| Formula | Symmetry | Case | Method | Remark | Absolute Seebeck coefficient S(T = 300 K) at doping level N = 1e+18 cm⁻³ [μV K⁻¹] | Absolute Seebeck coefficient S(T = 300 K) at doping level N = 1e+19 cm⁻³ [μV K⁻¹] | Absolute Seebeck coefficient S(T = 300 K) at doping level N = 1e+20 cm⁻³ [μV K⁻¹] | Absolute Seebeck coefficient S(T = 300 K) at doping level N = 1e+21 cm⁻³ [μV K⁻¹] |
|---|---|---|---|---|---|---|---|---|
| ordered W0.75Mo0.25S2 | P-6m2 | hole transport | r²SCAN+SOC | The undoped crystal's own electrons and holes change the coefficient by 10 μV/K or more up to 10¹⁸ per cm³ at 900 K, and the second set's often at heavier doping and lower temperature too. Those values hang on the gap, and on giving electrons and holes the same relaxation time. r2SCAN usually makes a gap too narrow | 441 | 246 | 89 | 41 |
| Ba3Nb2O2(PO4)4 | P-1 | hole transport | HSE06+SOC | - | 640 | 442 | 247 | 74 |